We ran DFT-r2SCAN on KO8Se2V (space group C2/m) (in the KVS2O8 lattice) and found that its maximum spin magnetic moment on a single atom is 1.808 μB. When MnO8Sn2Ta (space group Cmm2) is calculated with DFT-r2SCAN, the maximum spin magnetic moment on a single atom is 3.501 μB and the energy difference ΔE with respect to the Cmmm ordered configuration is 8.695 meV/atom. When Ba2MnO6U (space group Fm-3m) is calculated with DFT-PBEsol, the maximum spin magnetic moment on a single atom is 3.657 μB. When Ca2MnO6Zr (space group Fm-3m) is calculated with DFT-HSE06 (remark: not the ground state), the maximum spin magnetic moment on a single atom is 2.669 μB. We ran DFT-PBEsol on GdH6NaRu (space group F-43m) and found that its maximum spin magnetic moment on a single atom is 6.810 μB. We ran DFT-HSE06 on AlO3Ti (space group R-3) (remark: doubtful: the cells may be in different spin or electronic states, so their differences needn't come from the stated change) and found that its maximum spin magnetic moment on a single atom is 0.859 μB. When F2GaMoO (space group P4/mmm) is calculated with DFT-r2SCAN (remark: doubtful), the maximum spin magnetic moment on a single atom is 1.001 μB. When PdFeCl4 (space group I-4) (spins parallel) is calculated with rMS-RPBEl, the maximum spin magnetic moment on a single atom is 3.505 μB. We ran PBEsol+SOC on CsNdS2 (space group P63/mmc) (at 1 GPa) and found that its maximum spin magnetic moment on a single atom is 2.861 μB and its highest atom-resolved orbital moment m_L in absolute value is 1.940 μB. We ran rVV10 on Cd2ClI5Mn (space group Cm) and found that its maximum spin magnetic moment on a single atom is 4.387 μB.